Crystal, Space group, System, Functional, Remark, Result
trigonal strontium rhodium phosphide SrRh2P2, "P3221, #154", -, DFT (r2SCAN), -, nearest-neighbour Rh–P distance 2.28 Å; nearest-neighbour Sr–P distance 3.07 Å
hexagonal sodium barium ruthenium oxide NaBa4Ru3O12, "P63mc, #186", -, DFT (r2SCAN), -, largest magnetic moment from the spin density integrated over an atomic sphere 1.41 μ_B; average spin splitting in the highest 1 eV of occupied states 0.002 eV; average spin splitting within 1 eV above the conduction band minimum 0.00 eV; energy of the lowest competing magnetic order relative to the lowest altermagnetic order 5.8 meV per magnetic atom
rhombohedral Sc-Mo-Fe compound ScMo2Fe9, "R-3m, #166", "neutral Mo vacancy (V_{Mo}), 36-atom cell", DFT (PBEsol), -, average nearest-neighbor outward relaxation at the defect site -0.021 Å; maximum atomic displacement in the host lattice 0.109 Å
orthorhombic Cu2CdSnSe2S2, "Fmm2, #42", N-for-Se substitution (N_{Se}), r²SCAN with HSE06 band edges, -, number of unpaired electrons (q = 0) 1; number of unpaired electrons (q = -1) 0.00
tetragonal potassium manganese bromide K3MnBr5, "I4/mcm, #140", -, hybrid DFT (HSE06), -, calculated bandgap energy 4.73 eV
rhombohedral manganese scandium hafnium sulfide MnSc2HfS6, "R3, #146", at 300 K, DFT (r2SCAN), -, ω at 50% κph accumulation 44 cm-1; ω at 90% κph accumulation 159 cm-1
rhombohedral ordered Sn0.8Ge0.2Te0.8Se0.2, "R3m, #160", p-type carriers, HSE06+SOC, -, thermopower at 600 K for a doping level of 1e+19 cm⁻³ 171 μV K⁻¹; thermopower at 600 K for a doping level of 1e+20 cm⁻³ 133 μV K⁻¹
monoclinic C14H10Br2HgN4S2, "C2/c, #15", -, hybrid DFT (HSE06), -, calculated smallest direct gap 3.85 eV; calculated E_gap with SO coupling 3.77 eV; calculated Eg^dir (with SOC) 3.84 eV
orthorhombic La-Mg-Co compound LaMg4Co, "Pmma, #51", -, DFT (r2SCAN), -, elastic constant C11 50.7 GPa; elastic constant C12 35.5 GPa; elastic constant C13 32.2 GPa; elastic constant C22 68.0 GPa; elastic constant C23 28.2 GPa; elastic constant C33 81.5 GPa
monoclinic In-Sn-Bi compound In2SnBi2, "C2/m, #12", "+1% biaxial strain in the (100) plane, other dimensions held", PET-MAD-S 1.6 (machine-learned potential), doubtful: it relaxed to a cell whose proportions differ from the given one's by over 8%, E_strain 1.403 meV per atom; mean in-plane stress σ∥ (positive = tensile) 0.740 GPa
La12Co6Cu, Im-3, -, DFT (r2SCAN), the magnetic order is undecided, max. atomic moment 0.94 μ_B; spontaneous magnetization 0.02 T; unsigned degree of spin polarisation at EF 3 %; ferromagnetic stabilization energy relative to the lowest competing magnetic order -18 meV per magnetic atom
tetragonal barium platinum oxide Ba3PtO4, "I4/mmm, #139", -, optB88-vdW, -, mean atomic volume 18.5 Å³/atom
orthorhombic La-Ni-Ga-Al compound La3NiGa8Al2, "Pmmm, #47", -, DFT (r2SCAN), -, DOS(EF) 0.26 per eV per atom
rhombohedral ordered Mg0.5Zn0.5Te0.5Se0.5, "R3m, #160", -, r²SCAN+rVV10, -, cv at 298 K 0.317 J/g·K
tetragonal Ba8Sb2Se5, "I4/mmm, #139", -, HSE06+D3, -, density 4.85 g/cc; decomposition energy (negative if stable) 152 meV per atom
orthorhombic RbTlInNbTe4, "I222, #23", on the lattice of CsTlInNbTe4, DFT (PBEsol), -, calculated bandgap energy 0.99 eV